Computed values

[DFT (r2SCAN)] CaBi2B4O10 [P-1, no. 2]: strongest infrared line = 1260 cm-1, strongest infrared line's intensity = 1821 km/mol, total infrared intensity = 16679 km/mol, highest polar longitudinal frequency = 1497 cm-1
[DFT (r2SCAN)] VAs [I41md]: mean Bader charge (V) = 1.06 e, mean Bader charge (As) = -1.06 e